Calculated properties

Crystal	Space group	Case	Functional	Remark	Work function Φ [eV]	observed
hexagonal Y2PdSi3	P6/mmm	(10-11) surface plane	DFT (r2SCAN)	-	3.22	-
ruthenium	-	(0001) surface plane, film 8.6 angstroms in thickness	DFT (PBEsol)	-	5.29	work function = 5.52 eV (single crystal, (0001) face, photoemission)
Cu3Au-type MnPt3	-	(111) surface plane, film 6.7 angstroms in thickness	DFT-LDA	-	5.67	-
β-Bi2Pd	-	two-dimensional crystal, 2 monolayers	vdW-DF-cx	-	3.76	-
tetragonal HfTi2N3	I4/mmm	(110) surface plane, film 6.5 angstroms in thickness	DFT (PBEsol)	-	2.65	-
tetragonal LaPt2Sn2	P4/nmm	(102) surface plane	DFT (r2SCAN)	-	4.03	-
cubic TaMo	Pm-3m	(110) surface plane	r2SCAN+rVV10	-	4.77	-
orthorhombic Sr2Ru2Al	Cmce	(010) surface plane	DFT (r2SCAN)	-	2.59	-
TaNi2	-	(110) slab, thickness of about 11 Å, with substitution of the outermost Ni by Al	DFT (PBE)	-	4.15	-
gupeiite (triiron silicide)	-	(110) surface plane, film 7.9 angstroms in thickness	DFT (PBEsol)	-	4.91	-
orthorhombic CaLa2PtGe2	Pnma	(001) surface plane	DFT (r2SCAN)	-	2.96	-
tetragonal lutetium nickel borocarbide	I4/mmm	(100) surface plane, film 5.1 angstroms in thickness	DFT (PBEsol)	-	4.33	-
molybdenum ditelluride	-	V(Mo)^× in a sheet, calculated in a cell of 36 atoms	DFT (PBEsol)	-	4.58	-
BaSr2Pt3	Cmcm	(010) surface	r2SCAN+rVV10	-	1.92	-
Sn3GeTe4Se4	-	two-dimensional crystal	DFT (PBE)	doubtful	4.93	-
hexagonal HfMoN2	P-6m2	(11-20) surface plane, film 5.5 angstroms in thickness	DFT (r2SCAN)	-	3.50	-
cubic lutetium dihydride	-	(110) surface plane	DFT (PBE)	-	2.01	-
YRhSi	Pnma	(101) surface	DFT (r2SCAN)	-	2.87	-
tetragonal Ni2TlS2	I4/mmm	(100) surface plane, film 7.4 angstroms in thickness	DFT (r2SCAN)	-	4.65	-